We ran r²SCAN on amorphous SiO2/largely crystalline HfO2 with an oxide layer of 75% Bi and 25% La (remark: a learned potential made the glass) and found that its ΔV<sub>th</sub> is -0.705 V, its increase in total thickness (Δd) is 3.059 Å and its energy relative to the crystalline oxide, normalised per cation is -0.476 eV.
When Li<sub>2</sub>BaTb<sub>2</sub>Sc<sub>2</sub>Te<sub>6</sub> (R-3m) is calculated with r²SCAN, from the optical spectrum, the Drude plasma frequency is 2.47 eV.